First-principles data

- Bi₂O₂IBr (space group P4mm): r2SCAN+SOC spin-orbit-induced spin splitting in the valence band 36 meV, linear spin-splitting coefficient for holes 0.54 eV Å, conduction-band spin splitting Δc 23 meV, conduction-band spin-splitting constant α 0.48 eV Å